First-principles data

| formula | symmetry | functional | result |
|---|---|---|---|
| WVS3Se | P3m1 | r²SCAN+D3(BJ) | volume of the conventional unit cell (6 atoms) 109.6 Å³ |
| Tl2Pd5Se4S2 | C2/m | r²SCAN | volume of the conventional unit cell 542.9 Å³; number of atoms in the cell 26 |
| Mn5Fe | Amm2 | HSE | volume of the conventional unit cell 120.2 Å³; number of atoms in the cell 12 |
| B4P2AsSb | P3m1 | PET-OMat-S (machine-learned potential) | volume of the conventional unit cell (Z = 1) 111.6 Å³; volume per atom 13.94 Å³ |
| ZnO | - | PET-OMAD-S (machine-learned potential) | volume of the conventional unit cell (Z = 2) 47.24 Å³ |
| Sc2ZrMg | Pmmm | PET-OMat-S (machine-learned potential) | volume of the conventional unit cell 94.74 Å³; number of formula units Z 1; volume per atom 23.68 Å³ |
| Cs2NaAsBr2Cl4 | I4/mmm | HSE | volume of the conventional unit cell 631.2 Å³; number of formula units Z 2 |
| fcc Co | - | r²SCAN | volume of the conventional unit cell 43.45 Å³; number of atoms in the cell 4 |
| Sn3PbSe4 | Pm-3m | GGA-PBE | volume of the conventional unit cell (8 atoms) 226.1 Å³ |
| Co3Ga | Fm-3m | r²SCAN | volume of the conventional unit cell 182.7 Å³; number of atoms in the cell 16 |
| Al2Ti2O7 | C2/m | MACE-MPA-0 (machine-learned potential) | volume of the conventional unit cell 258.8 Å³; number of atoms in the cell 22 |
| PtCd2 | Fm-3m | PET-MAD-S 1.6 (machine-learned potential) | volume of the conventional unit cell (Z = 4) 260.6 Å³ |
| Rh6Ga19 | C2/m | r²SCAN | volume of the conventional unit cell (100 atoms) 1599 Å³ |
| NiAs-type RhTe | - | r²SCAN+rVV10 | volume of the conventional unit cell (Z = 2) 78.96 Å³ |
| β-quartz GeO2 | - | rigid-ion Morse (force field) | volume of the conventional unit cell (9 atoms) 153.8 Å³; volume per atom 17.09 Å³ |
| Fe3CoNi12 | P4/mmm | EAM (force field) | volume of the conventional unit cell 176.9 Å³; number of formula units Z 1; volume per atom 11.06 Å³ |